Computed values

La12Co5Au (C2/m)
functional: r2SCAN
energy above hull: 98 meV/atom
cohesive energy: 4.18 eV/atom
states at Fermi level: 0.67 per eV per atom
unenhanced Sommerfeld coefficient: 28.3 mJ/(mol K²)
density: 7.04 g/cm³
formation energy with spin-orbit coupling: -0.060 eV/atom

CrMn3 (P-4m2)
functional: r2SCAN
energy above hull: 118 meV/atom
cohesive energy: 3.17 eV/atom
states at Fermi level: 0.50 per eV per atom
unenhanced Sommerfeld coefficient: 4.72 mJ/(mol K²)
density: 6.12 g/cm³

Hf2Ti4C3S3 (C2/c)
functional: r2SCAN
energy above hull: 17 meV/atom
cohesive energy: 6.69 eV/atom
states at Fermi level: 0.23 per eV per atom
unenhanced Sommerfeld coefficient: 6.4 mJ/(mol K²)
density: 7.06 g/cm³
formation energy with spin-orbit coupling: -1.430 eV/atom

Hf8In (I4/mmm, tetragonal)
functional: r2SCAN
energy above hull: 19 meV/atom
cohesive energy: 5.99 eV/atom
states at Fermi level: 0.84 per eV per atom
unenhanced Sommerfeld coefficient: 17.82 mJ/(mol K²)
density: 12.84 g/cm³
formation energy with spin-orbit coupling: -0.064 eV/atom

V4GaC2 (Cmcm)
functional: r2SCAN
energy above hull: 51 meV/atom
cohesive energy: 5.78 eV/atom
states at Fermi level: 0.55 per eV per atom
unenhanced Sommerfeld coefficient: 9.10 mJ/(mol K²)
density: 6.31 g/cm³

VWB3 (Cmcm, orthorhombic)
functional: r2SCAN
energy above hull: 23 meV/atom
cohesive energy: 6.84 eV/atom
states at Fermi level: 0.36 per eV per atom
unenhanced Sommerfeld coefficient: 4.25 mJ/(mol K²)
density: 10.04 g/cm³
formation energy with spin-orbit coupling: -0.590 eV/atom

La2Ni3Zn5 (P-4m2)
functional: r2SCAN
energy above hull: 99 meV/atom
cohesive energy: 3.20 eV/atom
states at Fermi level: 0.51 per eV per atom
unenhanced Sommerfeld coefficient: 12.0 mJ/(mol K²)
density: 7.37 g/cm³

CoPd4Pt4 (I4/mmm, tetragonal)
functional: r2SCAN
energy above hull: 18 meV/atom
cohesive energy: 4.93 eV/atom
states at Fermi level: 0.94 per eV per atom
unenhanced Sommerfeld coefficient: 19.98 mJ/(mol K²)
density: 15.77 g/cm³
formation energy with spin-orbit coupling: -0.056 eV/atom

LaAuZn3 (Cmcm, orthorhombic)
functional: r2SCAN
energy above hull: 11 meV/atom
cohesive energy: 2.86 eV/atom
states at Fermi level: 0.79 per eV per atom
unenhanced Sommerfeld coefficient: 9.35 mJ/(mol K²)
density: 8.86 g/cm³
formation energy with spin-orbit coupling: -0.517 eV/atom

V4P3 (Cmcm, orthorhombic)
functional: r2SCAN
energy above hull: 0.0 meV/atom
cohesive energy: 5.06 eV/atom
states at Fermi level: 0.57 per eV per atom
unenhanced Sommerfeld coefficient: 9.31 mJ/(mol K²)
density: 5.33 g/cm³

NiRhGa2 (P4/mmm, tetragonal)
functional: r2SCAN
energy above hull: 47 meV/atom
cohesive energy: 4.46 eV/atom
states at Fermi level: 0.48 per eV per atom
unenhanced Sommerfeld coefficient: 4.52 mJ/(mol K²)
density: 9.79 g/cm³

Th2BeC2 (I4/mmm, tetragonal)
functional: r2SCAN
energy above hull: 0.0 meV/atom
cohesive energy: 6.56 eV/atom
states at Fermi level: 0.51 per eV per atom
unenhanced Sommerfeld coefficient: 6.00 mJ/(mol K²)
density: 9.65 g/cm³
formation energy with spin-orbit coupling: -0.388 eV/atom

YAgGa2Al (I-4m2, tetragonal)
functional: r2SCAN
energy above hull: 0.0 meV/atom
cohesive energy: 3.75 eV/atom
states at Fermi level: 0.19 per eV per atom
unenhanced Sommerfeld coefficient: 2.30 mJ/(mol K²)
density: 6.37 g/cm³

NdNiIn4 (Cmcm, orthorhombic)
functional: r2SCAN
energy above hull: 3 meV/atom
states at Fermi level: 0.36 per eV per atom
unenhanced Sommerfeld coefficient: 5.10 mJ/(mol K²)
density: 8.18 g/cm³

TaGa2 (Cmcm, orthorhombic)
functional: r2SCAN
energy above hull: 23 meV/atom
cohesive energy: 4.78 eV/atom
states at Fermi level: 0.32 per eV per atom
unenhanced Sommerfeld coefficient: 2.22 mJ/(mol K²)
density: 11.08 g/cm³
formation energy with spin-orbit coupling: -0.232 eV/atom

ScZrPd (P4mm)
functional: r2SCAN
energy above hull: 52 meV/atom
cohesive energy: 5.16 eV/atom
states at Fermi level: 0.73 per eV per atom
unenhanced Sommerfeld coefficient: 5.19 mJ/(mol K²)
density: 6.73 g/cm³

Er2Mn3Si5 (P4/mnc, tetragonal)
functional: r2SCAN
energy above hull: 0.0 meV/atom
states at Fermi level: 0.41 per eV per atom
unenhanced Sommerfeld coefficient: 9.7 mJ/(mol K²)
density: 6.99 g/cm³
net moment without 4f moments: 1.7 μB per formula unit

CaY2Pt9 (R-3m, rhombohedral)
functional: r2SCAN
energy above hull: 46 meV/atom
cohesive energy: 6.05 eV/atom
states at Fermi level: 0.75 per eV per atom
unenhanced Sommerfeld coefficient: 21.2 mJ/(mol K²)
density: 14.85 g/cm³
formation energy with spin-orbit coupling: -0.912 eV/atom

NiAs-type AlAs
functional: r2SCAN
energy above hull: 318 meV/atom
cohesive energy: 3.54 eV/atom
states at Fermi level: 0.14 per eV per atom
unenhanced Sommerfeld coefficient: 0.66 mJ/(mol K²)
density: 4.68 g/cm³
experimental value: AlAs (F-43m): cohesive energy 178.9 kcal/mol, or 3.879 eV per atom; AlAs (zincblende, F-43m): density 3.76 g/cm³

BaPtCuGa5 (Imm2)
functional: r2SCAN
energy above hull: 42 meV/atom
cohesive energy: 3.72 eV/atom
states at Fermi level: 0.34 per eV per atom
unenhanced Sommerfeld coefficient: 6.40 mJ/(mol K²)
density: 8.01 g/cm³
formation energy with spin-orbit coupling: -0.486 eV/atom

Ca3Y3MnS8 (R-3m, rhombohedral)
functional: r2SCAN
energy above hull: 53 meV/atom
cohesive energy: 5.24 eV/atom
states at Fermi level: 0.20 per eV per atom
unenhanced Sommerfeld coefficient: 6.9 mJ/(mol K²)
density: 3.36 g/cm³

Ca2InGa3Al4 (P-4m2, tetragonal)
functional: r2SCAN
energy above hull: 73 meV/atom
cohesive energy: 3.27 eV/atom
states at Fermi level: 0.25 per eV per atom
unenhanced Sommerfeld coefficient: 6.0 mJ/(mol K²)
density: 4.04 g/cm³

La7BiBr12 (R-3m, rhombohedral)
functional: r²SCAN+rVV10
energy above hull: 75 meV/atom
cohesive energy: 4.43 eV/atom
states at Fermi level: 0.25 per eV per atom
unenhanced Sommerfeld coefficient: 11.8 mJ/(mol K²)
density: 5.90 g/cm³
formation energy with spin-orbit coupling: -1.929 eV/atom

CaRh2GeP (I4mm, tetragonal)
functional: r2SCAN
energy above hull: 0.0 meV/atom
cohesive energy: 5.03 eV/atom
states at Fermi level: 0.49 per eV per atom
unenhanced Sommerfeld coefficient: 5.80 mJ/(mol K²)
density: 6.93 g/cm³

Ca3Zn4Si4 (Immm, orthorhombic)
functional: r2SCAN
energy above hull: 3 meV/atom
cohesive energy: 3.25 eV/atom
states at Fermi level: 0.24 per eV per atom
unenhanced Sommerfeld coefficient: 6.2 mJ/(mol K²)
density: 3.83 g/cm³

B2 TiNi (Pm-3m)
functional: r2SCAN
energy above hull: 71 meV/atom
cohesive energy: 5.00 eV/atom
states at Fermi level: 1.23 per eV per atom
unenhanced Sommerfeld coefficient: 5.80 mJ/(mol K²)
density: 6.63 g/cm³
experimental value: density 6.45 g/cm³ (high-temperature phase, Nitinol, near-equiatomic)

ScTi5N4 (C2/m, monoclinic)
functional: r2SCAN
energy above hull: 67 meV/atom
cohesive energy: 6.30 eV/atom
states at Fermi level: 0.40 per eV per atom
unenhanced Sommerfeld coefficient: 9.4 mJ/(mol K²)
density: 4.85 g/cm³

YRuGa4 (Pmma, orthorhombic)
functional: r2SCAN
energy above hull: 48 meV/atom
cohesive energy: 4.19 eV/atom
states at Fermi level: 0.30 per eV per atom
unenhanced Sommerfeld coefficient: 4.32 mJ/(mol K²)
density: 7.30 g/cm³

Cs4KMg3F12 (Im-3m, cubic)
functional: r2SCAN
energy above hull: 71 meV/atom
cohesive energy: 4.14 eV/atom
states at Fermi level: 0.89 per eV per atom
unenhanced Sommerfeld coefficient: 42.0 mJ/(mol K²)
density: 4.35 g/cm³

V2Mn4GeSi (P4/mmm, tetragonal)
functional: r2SCAN
energy above hull: 30 meV/atom
cohesive energy: 4.15 eV/atom
states at Fermi level: 0.33 per eV per atom
unenhanced Sommerfeld coefficient: 6.32 mJ/(mol K²)
density: 6.51 g/cm³

Ba6AsS3Br2 (C2/m, monoclinic)
functional: r²SCAN+rVV10
energy above hull: 4 meV/atom
cohesive energy: 4.57 eV/atom
states at Fermi level: 0.24 per eV per atom
unenhanced Sommerfeld coefficient: 6.8 mJ/(mol K²)
density: 4.65 g/cm³

TiPdCu2 (Pmmn)
functional: r2SCAN
energy above hull: 33 meV/atom
cohesive energy: 4.45 eV/atom
states at Fermi level: 0.59 per eV per atom
unenhanced Sommerfeld coefficient: 5.56 mJ/(mol K²)
density: 8.72 g/cm³